With CHGNet 0.3.0 (machine-learned potential), we obtain for Mg$_{2}$LaHgP$_{3}$ in P6$_{3}$/mmc (+1.2% uniaxial strain along [11-20]) a volume of 24.2 Å³/atom.
Calculations on the P4/mmm FePd(100)/Pnnm PtO$_{2}$(100) interface with r²SCAN+rVV10 with HSE06 band edges (remark: this method failed a lab check: a barrier's change between two metals on one substrate) yield an electron barrier of 0.979 eV and a hole barrier of 1.13 eV.
With r²SCAN with HSE06 band edges, we obtain for Sc on Zr's site in ZrO2 in Pca21 (in the growth that favours it most) (remark: further charges may be stable) a formation energy with Fermi level at valence band top (charge -1) of 2.60 eV.
With r²SCAN with HSE06 band edges, we obtain for ScCo on top of Si(100) (remark: this method failed its lab check) an electron barrier of 0.18 eV and a hole barrier of 0.94 eV.
Calculations on NiIr$_{3}$ in Cmmm with r2SCAN yield a mean Bader charge (Ni) of 0.43 e and a mean Bader charge (Ir) of -0.14 e.
With r2SCAN, we obtain for CoPd$_{2}$Pt$_{5}$ in I4/mmm a states at the Fermi level per eV per atom of its element (Co 3d) of 0.54, a states at the Fermi level per eV per atom of its element (Pd 4d) of 1.07 and a states at the Fermi level per eV per atom of its element (Pt 5d) of 1.05.
Calculations on PdP$_{2}$ in C2/c with r²SCAN with spin–orbit coupling (remark: The undoped crystal's own electrons and holes change the coefficient by 10 μV/K or more up to 10¹⁸ per cm³ at 600 K and up to 10¹⁹ at 900 K, and the second set's often at heavier doping and lower temperature too. Those values, of which some even have their sign reversed, hang on the gap, and on giving electrons and holes the same relaxation time. r2SCAN usually makes a gap too narrow. HSE06 gives these bands a gap of 0.99 eV) yield a undoped Seebeck coefficient (best conducting, 300 K) of -720 μV/K, a undoped Seebeck coefficient (best conducting, 600 K) of -269 μV/K, a undoped Seebeck coefficient (best conducting, 900 K) of -99 μV/K, a undoped Seebeck coefficient (second, 300 K) of -490 μV/K, a undoped Seebeck coefficient (second, 600 K) of -321 μV/K and a undoped Seebeck coefficient (second, 900 K) of -277 μV/K.
Calculations on Sb2OSe2 in C2/m with r²SCAN+rVV10 yield an energy above hull of 6 meV/atom, a cohesive energy of 3.44 eV/atom, a density of 5.80 g/cm³ and a formation energy with spin-orbit coupling of -0.658 eV/atom.
Calculations on ordered In$_{0.5}$Ga$_{2.5}$As$_{2}$ in R3m with r²SCAN+rVV10 yield a width of hyperbolic range of 0.44 eV and a mean interband ε2 from 800 to 2500 nm of 4.0.
Calculations on PtGaO$_{4}$ in I4$_{1}$md (at 300 K) with r2SCAN yield a frequency below which heat is carried (50%) of 83 cm-1 and a frequency below which heat is carried (90%) of 186 cm-1.
With MACE-MPA-0 (machine-learned potential), we obtain for ordered Sn$_{0.5625}$Si$_{0.4375}$ in P3m1 (-0.75% biaxial strain in the (0001) plane) a volume of 28.2 Å³/atom.
With r²SCAN+U, we obtain for CeNbO$_{4}$ in I4$_{1}$/a an electrons per atom (filled shells, Ce 5d) of 1.1, a band centre from the valence band top (filled shells, Ce 5d) of -5.53 eV, an electrons per atom (filled shells, Ce 4f) of 1.2, a band centre from the valence band top (filled shells, Ce 4f) of -0.41 eV, an electrons per atom (filled shells, Nb 4d) of 2.6 and a band centre from the valence band top (filled shells, Nb 4d) of -6.00 eV.